First-principles data

Compound, Space group, Case, Functional, B_0 [GPa]
Ba1 O8 Pb1 W2, "I-4, tetragonal", -, PET-OMAD-S (machine-learned potential), 65
ordered Zr0.5Hf0.5C, "P4/mmm, tetragonal", constrained to the ZrTaC2 lattice, PET-OMat-S (machine-learned potential), 285